crystal & symmetry & system & method & remark & result \\
\hline
Ga$_3$MnSr & I$\bar{4}$m2 & - & DFT-r2SCAN & - & plasma frequency 3.46 eV; √⟨v_F²⟩ 6.11 ×10⁵ m/s; interconnect figure of merit ρλ 28.1 ×10⁻¹⁶ Ω m²; minimum plasma frequency 1.58 eV; maximum plasma energy ħω_p 4.09 eV; product of bulk resistivity and mean free path (ρ$_{0λ}$) along the optimal axis 20.8 ×10⁻¹⁶ Ω m² \\
YF$_3$ & P6$_3$/m & at 600 K & DFT-r2SCAN & - & lattice thermal conductivity along the a axis within a single 100 nm grain 2.3 W m-1 K-1; lattice contribution to the thermal conductivity along b within one grain of size 100 nm 2.3 W m-1 K-1; κ$_L$ along c in a single 100 nm grain 4.2 W m-1 K-1 \\
C$_4$H$_5$IN$_4$O$_2$ & P$\bar{1}$ & - & r2SCAN+rVV10 & - & E above hull 515 meV atom⁻¹; cohesive energy 4.29 eV per atom; density 2.43 g/cm^3; formation enthalpy with spin-orbit coupling 0.016 eV per atom \\
melilite-type ZnCa$_2$Ge$_2$O$_7$ & - & - & DFT-r2SCAN & has imaginary modes & frequency of the most unstable phonon mode -76 1/cm; max. phonon frequency 868 1/cm; highest LO phonon frequency at Γ 868 1/cm \\